Computed values

At the r2SCAN with HSE06 band edges level, Cl on O's site in Bi14O16(SeO4)5 in C2 (site 4c at 0.23 0.22 0.31, in equilibrium with the phases into which the crystal would decompose) (remark: further charges may be stable) shows a formation energy with Fermi level in mid gap of 1.50 eV.
At the r2SCAN+rVV10 with HSE06 band edges level, a vanadium-on-Sn substitution in chalcopyrite SnCdAs₂ in #122 (growth conditions giving the lowest defect formation energy) shows a formation energy with Fermi level in mid gap of 1.35 eV.
According to r2SCAN with HSE06 band edges, a Cl-on-O substitution in Ho₃LiGe₂O₈F₂ in #15 (Wyckoff position 8f (0.16, 0.43, 0.37), at the chemical potential limit most favorable to the defect) has a formation energy with Fermi level in mid gap of 1.70 eV.
According to r2SCAN with HSE06 band edges, antisite Bi on the Ba sublattice in TaBiBa₂O₆ in #12 (growth conditions giving the lowest defect formation energy) (remark: further charges may be stable; The perfect crystal gains by a distortion that a defect or a carrier set off in another calculation, so it is probably unstable at 0 K, and these numbers are for the undistorted form) has a formation energy with Fermi level in mid gap of 1.48 eV.
According to r2SCAN+rVV10 with HSE06 band edges, H at an interstitial site in hexagonal GaTe (growth conditions giving the lowest defect formation energy) has a formation energy with Fermi level in mid gap of 1.59 eV.
At the r2SCAN with HSE06 band edges level, the Ca vacancy in monoclinic Ga₂CaO₄ (4e position (-0.0, 0.21, 0.13), grown under conditions most conducive to this defect) shows a formation energy with Fermi level in mid gap of 2.98 eV.
At the r2SCAN+rVV10 with HSE06 band edges level, an As-on-Se substitution in ScSiSe₃ in #148 (growth conditions giving the lowest defect formation energy) shows a formation energy with Fermi level in mid gap of 1.60 eV.
According to r2SCAN with HSE06 band edges, an Au-on-Zn substitution in GaInZnO₄ in #160 (growth conditions giving the lowest defect formation energy) has a formation energy with Fermi level in mid gap of 2.35 eV.
According to r2SCAN with HSE06 band edges, a Zr-on-La substitution in orthorhombic ScLaO₃ (growth conditions giving the lowest defect formation energy) has a formation energy with Fermi level in mid gap of -0.15 eV.
According to r2SCAN with HSE06 band edges, interstitial H in NaZnPO4 in P21/c (in the growth that favours it most) has a formation energy with Fermi level in mid gap of 1.24 eV.
According to r2SCAN with HSE06 band edges, Y vacancy in Y3Ga5O12 in Ia-3d (in the growth that favours it most) (remark: further charges may be stable) has a formation energy with Fermi level in mid gap of 3.78 eV.
According to r2SCAN with HSE06 band edges, the Zn vacancy in GaZn₃AgS₅ in #1 (1a site (0.01, 0.79, 0.41), most favorable growth conditions for the defect) (remark: further charges may be stable) has a formation energy with Fermi level in mid gap of 0.77 eV.